DFT-LDA run on B4SbP3 (P-43m) finished: cell volume V (8 atoms) = 101.6 Å³
DFT (PBEsol) run on rhombohedral GaAl₃P₃Bi (R3m, No. 160) finished: cell volume V (hexagonal axes, Z = 3) = 547.2 Å³